{"compound": "Sc3NiSi5", "space_group": "Cmmm, orthorhombic", "method": "r2SCAN", "mass per unit volume [g cm⁻³]": 3.75, "formation energy with respect to competing phases [meV/atom]": 9, "cohesive energy Ec [eV per atom]": 5.18, "DOS at the Fermi level [per eV per atom]": 0.37}
{"compound": "NaPrSnO4", "space_group": "Pmc2_1, orthorhombic", "method": "r2SCAN", "remark": "4f levels left out", "calculated bandgap [eV]": 3.01}
{"compound": "ReN2Cl4", "space_group": "I4/m, tetragonal", "method": "r2SCAN+rVV10", "average volume per atom [A^3/atom]": 21.1}
{"compound": "LaBiTe3", "space_group": "C2/m, monoclinic", "method": "r2SCAN+rVV10", "mass per unit volume [g cm⁻³]": 6.94, "formation energy with respect to competing phases [meV/atom]": 102, "cohesive energy Ec [eV per atom]": 3.83}
{"compound": "RbFeSiO4", "space_group": "P6_3, hexagonal", "method": "PBE", "total magnetic moment per atom [μ_B/atom]": 0.00}
{"compound": "ordered Cd0.5Hg0.5Te", "space_group": "P3m1, trigonal", "method": "PBEsol", "average volume per atom [A^3/atom]": 34.6}
{"compound": "orthorhombic zirconium ruthenium phosphide", "system": "S on the P site, 1 in 8", "method": "TPSS", "remark": "doubtful: it includes the strain energy of another functional's geometry", "ΔE_sub [eV]": 0.80}
{"compound": "LaLuSeS2", "space_group": "Cmc2_1, orthorhombic", "method": "an optimally tuned hybrid with spin-orbit coupling", "calculated bandgap [eV]": 1.74}
{"compound": "Li4CaAs2", "space_group": "R-3m, rhombohedral", "method": "HSE06", "calculated smallest valence-to-conduction band separation at the same k-point [eV]": 2.44}
{"compound": "K2ZnH4", "space_group": "F-43m", "method": "r2SCAN+rVV10", "E_form [eV per atom]": -0.18}
{"compound": "MgRhGa", "space_group": "Pnma, orthorhombic", "method": "r2SCAN", "E_form [eV per atom]": -0.57}
{"compound": "MgSnSb2", "space_group": "R3m", "system": "Bi substituting for Sn, 1 in 7", "method": "r2SCAN", "lattice parameter a [angstrom]": 4.665, "lattice constant c [angstrom]": 22.38, "average distance from the dopant site to its 4 nearest neighbors [angstrom]": 3.043, "per-atom volume change ΔV/V0 [%]": 0.977}